r2SCAN+rVV10 gives CuInMgTe3 [Cm] (at 300 K) a lattice thermal conductivity within one 100 nm grain (a) of 2.6 W/(m K), a lattice thermal conductivity within one 100 nm grain (b) of 3.9 W/(m K) and a lattice thermal conductivity within one 100 nm grain (c) of 2.4 W/(m K).

r2SCAN+U predicts that DyFeO3 [Pnma] has a bulk modulus of 197 GPa.